Computed values

(100)-oriented cubic ordered Ba0.125Sr0.875TiO3 surface in Pm-3m, no. 221 by r2SCAN -> surface energy 1.20 J/m²
NaCd4As3 in R-3m by r2SCAN -> permittivity at 633 nm (ε1) 10, permittivity at 633 nm (ε2) 12
triclinic C5H9BrI5N5O in P-1, no. 2 by r2SCAN+rVV10 -> energy above hull 99 meV/atom, cohesive energy 3.93 eV/atom, density 3.32 g/cm³, formation energy with spin-orbit coupling -0.270 eV/atom
film of Cu3Sn(001) on Sr2PdO3(001) by r2SCAN+rVV10 -> shortest distance across 2.24 Å, interface dipole 2.16 eV
cubic SrCu3Zr4O12 in Im-3, no. 204 by r2SCAN+U -> highest NQR line (O) 0.808 MHz
tetragonal Mn2CrF6 in P42/mnm, no. 136 by r2SCAN+U -> largest spin moment within a sphere 4.22 μB, mean spin splitting in the top 1 eV of filled states 0.006 eV, mean spin splitting in the bottom 1 eV of empty states 0.053 eV, best other order less best altermagnet 1.3 meV per magnetic atom
orthorhombic ordered Sn0.125Si0.875 in Amm2, no. 38, +2.25% uniaxial deformation along [001] by r2SCAN -> lowest optical phonon at the zone centre (negative if imaginary) 68.48 cm⁻¹, mean lattice thermal conductivity at 300 K 49.38 W/(m K), mean lattice thermal conductivity at 300 K with a single isotope of each element 54.83 W/(m K)
tetragonal Fe4Pt3Pd in P4/mmm, no. 123, neutral Pd-on-Fe antisite (Pd(Fe)), 32-atom host supercell, chemical potentials taken from the elemental phases by PBEsol -> defect formation energy 0.16 eV
PtVSe4 in Cm by r2SCAN + SOC -> orbital moments (spins along b, Pt) 0.001 μB, orbital moments (spins along b, V) -0.016 μB, orbital moments (spins along [−0.12 0 1], Pt) 0.003 μB, orbital moments (spins along [−0.12 0 1], V) -0.014 μB
monoclinic MgCu2SiS2Se2 in C2, no. 5 by PBEsol -> lowest optical phonon at the zone centre (negative if imaginary) 64.02 cm⁻¹
PdAg5Zn6 in Immm by r2SCAN -> plasma frequency 8.35 eV, rms Fermi velocity 12.6 ×10⁵ m/s, resistivity times mean free path 9.23 ×10⁻¹⁶ Ω m², lowest plasma frequency 7.86 eV, highest plasma frequency 8.64 eV, resistivity times mean free path along best axis 8.79 ×10⁻¹⁶ Ω m²
monoclinic Sr3In2As4 in C2/c, no. 15 by r2SCAN+rVV10 -> electron density of states mass 0.19 m_e, effective density of conduction states at 300 K 2.2e+18 per cm³, distance to the next conduction band 0.30 eV, hole mass 0.32 m_e, hole density of states mass 0.36 m_e, effective density of valence states at 300 K 5.5e+18 per cm³